Computed values

When triclinic Sc11Nb3O24 [P1] is calculated with r²SCAN+rVV10, the magnetic moment per formula unit is 0.00 μB.

We ran r2SCAN on hexagonal Mo2N3 [P6_3/mmc] and found that its total spin moment is 0.00 μB/formula unit.